Simulation summary

Within BEEF-vdW, interstitial He in La2Zr2O7 (Fd-3m) is found to have a change of the cell's net moment with one He atom added of 0.00 μB.